Crystal & Space group & Functional & Result \\
\hline
NaGeVSiO6 & C2 & r²SCAN+U & conventional cell volume (Z = 4) 446.4 Å³ \\
TcN & F-43m & GGA-PBE & conventional cell volume 95.32 Å³; number of atoms in the cell 8 \\
MnAg₅Al & P4/mmm & HSE12 & conventional cell volume 129.3 Å³; number of atoms in the cell 7 \\
CsCdI₂Br & P4/mmm & r²SCAN & conventional cell volume (5 atoms) 199.2 Å³ \\
Hf₂CN₄ & P-3m1 & LDA & conventional cell volume (7 atoms) 82.64 Å³ \\
Mn2Co2IrPtGa2 & P-4m2 & r²SCAN & conventional cell volume 104.9 Å³; number of formula units Z 1 \\
Ge₃As₂ & C2/m & r²SCAN & conventional cell volume 533.4 Å³; number of atoms in the cell 20 \\
high quartz (SiO₂) & - & GGA-PBE & conventional cell volume (9 atoms) 125.7 Å³ \\
Na₄SnO₃ & Cc & r²SCAN & conventional cell volume 528.6 Å³; number of formula units Z 4; volume per atom 16.52 Å³ \\
B5N2P2As & Imm2 & LDA & conventional cell volume (Z = 2) 184.7 Å³ \\
GaAlAsSb & Pmm2 & SevenNet-0 (machine-learned potential) & conventional cell volume 106.9 Å³; number of formula units Z 1 \\
NaCl-type SrSe & - & GGA-PBE & conventional cell volume 250.2 Å³; number of atoms in the cell 8 \\
SrVP2O8 & C2/m & PET-OMat-S (machine-learned potential) & conventional cell volume (Z = 2) 319.9 Å³ \\
KScO2 & R-3m & LDA & conventional cell volume (hexagonal axes) 154.7 Å³; number of formula units Z 3 \\
Tl₃AsO₄ & P6₃ & HSE06 & conventional cell volume 381.0 Å³; number of formula units Z 2 \\
Pb₂IrO₃ & Immm & GGA-PBEsol & conventional cell volume (Z = 2) 187.1 Å³ \\
MoSiAs2 & I-42d & r²SCAN & conventional cell volume (16 atoms) 355.2 Å³ \\
MoZn₅ & Cmmm & r²SCAN & conventional cell volume (Z = 2) 168.5 Å³ \\
double perovskite LiLa₂MoO₆ & - & r²SCAN+U & conventional cell volume (Z = 2) 252.4 Å³; volume per atom 12.62 Å³ \\
MoCoGaC & P-6m2 & PET-OMat-S (machine-learned potential) & conventional cell volume (Z = 2) 96.38 Å³ \\
PdCu₇In₄ & P-3m1 & AM05 & conventional cell volume (12 atoms) 176.8 Å³ \\
MgNb2O6 & Pbcn & HSE06 & conventional cell volume (Z = 4) 406.8 Å³; volume per atom 11.30 Å³ \\
Nb3V3O8 & P21 & r²SCAN+U & conventional cell volume 315.3 Å³; number of formula units Z 2 \\
Ca₃GdTe₄ & R-3m & r²SCAN & conventional cell volume (hexagonal axes, Z = 3) 760.6 Å³; volume per atom 31.69 Å³ \\
ScGaO3 & P63/mmc & MACE-MPA-0 (machine-learned potential) & conventional cell volume (10 atoms) 113.7 Å³; volume per atom 11.37 Å³ \\
Cs₄CdF₆ & R-3c & r²SCAN & conventional cell volume (hexagonal axes, Z = 6) 1542 Å³ \\
Au₄HgIn₃ & Pmm2 & r²SCAN+rVV10 & conventional cell volume (8 atoms) 164.6 Å³; volume per atom 20.58 Å³ \\
ZrSiO₄ & P2₁/c & PET-OMat-S (machine-learned potential) & conventional cell volume (12 atoms) 123.6 Å³ \\
Ba4Mo2TcO12 & R-3m & r²SCAN+U & conventional cell volume (hexagonal axes, Z = 3) 821.9 Å³ \\
K₂Na₂GeSe₄ & Fddd & r²SCAN & conventional cell volume (Z = 8) 2206 Å³; volume per atom 30.64 Å³ \\
K₂CdGeSe₄ & I-42m & r²SCAN & conventional cell volume 444.5 Å³; number of atoms in the cell 16; volume per atom 27.78 Å³ \\
Sr₂CdPbS₄ & P2/m & LDA & conventional cell volume (Z = 1) 193.4 Å³ \\